First-principles data

* Ta3Mn (space group No. 123): PBEsol+DMFT γel 12.256 mJ/(mol K²)
* C8H8Cl2CoN4 (space group No. 98): r2SCAN+rVV10 heat capacity at 50 K and constant volume 55 J/(mol K), heat capacity at 100 K and constant volume 120 J/(mol K), heat capacity at 200 K and constant volume 186 J/(mol K), heat capacity at 298 K and constant volume 242 J/(mol K), heat capacity at 600 K and constant volume 375 J/(mol K), heat capacity at 1000 K and constant volume 460 J/(mol K)
* VS2 (space group No. 186): PBEsol+DMFT γel 10.257 mJ/(mol K²)
* Ti2Sn3O10 (space group No. 35): r2SCAN heat capacity at 50 K and constant volume 30 J/(mol K), heat capacity at 100 K and constant volume 99 J/(mol K), heat capacity at 200 K and constant volume 213 J/(mol K), heat capacity at 298 K and constant volume 278 J/(mol K), heat capacity at 600 K and constant volume 344 J/(mol K), heat capacity at 1000 K and constant volume 363 J/(mol K)
* Pr2BC (space group No. 12): r2SCAN+rVV10 phonon entropy Sph(50 K) 14.0 J/(mol K), phonon entropy Sph(100 K) 38.4 J/(mol K), phonon entropy Sph(200 K) 78.0 J/(mol K), phonon entropy Sph(298 K) 107.6 J/(mol K), phonon entropy Sph(600 K) 168.0 J/(mol K), phonon entropy Sph(1000 K) 216.4 J/(mol K)
* NiBi2O6 (space group No. 58): PBEsol+DMFT γel 3.510 mJ/(mol K²)
* MAX-phase Mo2GaC: PBEsol+DMFT γel 6.076 mJ/(mol K²)
* BaAgSi (space group No. 71): r2SCAN energy above the convex hull 68 meV/atom, energy of cohesion 3.57 eV atom⁻¹, density of states at the Fermi level 0.56 per eV per atom, bare linear specific-heat coefficient γb 3.96 mJ/(mol K²), crystallographic density Dx 5.38 g/cm³
* Ti2ZnGa (space group P4/mmm), +1.2% biaxial strain in the (001) plane: PBEsol+DMFT γel 13.084 mJ/(mol K²)
* Ta2NiRh2 (space group No. 36): r2SCAN energy above the convex hull 66 meV/atom, energy of cohesion 6.72 eV atom⁻¹, density of states at the Fermi level 0.44 per eV per atom, bare linear specific-heat coefficient γb 5.20 mJ/(mol K²), crystallographic density Dx 13.88 g/cm³, heat of formation with spin-orbit effects included -0.438 eV atom⁻¹
* Gd2W4O15 (space group P21/c): harmonic phonons (r2SCAN+U, with PBEsol+U's Born charges) r2SCAN+U top-to-bottom frequency ratio of the first phonon gap (1 if gapless) 1.03, zero-point energy (r2SCAN+U) 69.7 meV/atom, vibrational entropy at 298 K (r2SCAN+U) 491 J/(mol K), harmonic lattice specific heat at T = 298 K at the r²SCAN+U level 391 J/(mol K)
* Ba2IrPdGe (space group P4/nmm): r2SCAN energy above the convex hull 49 meV/atom, energy of cohesion 4.43 eV atom⁻¹, density of states at the Fermi level 0.31 per eV per atom, bare linear specific-heat coefficient γb 3.65 mJ/(mol K²), crystallographic density Dx 7.35 g/cm³, heat of formation with spin-orbit effects included -0.577 eV atom⁻¹